| Compound | Symmetry | Method | Shortest Cr–X distance (X in the first shell) [Å] | Longest Cr bond length in the first coordination shell [Å] |
|---|---|---|---|---|
| Cr2Mn | C2/m | DFT (r2SCAN) | 2.403 | 2.435 |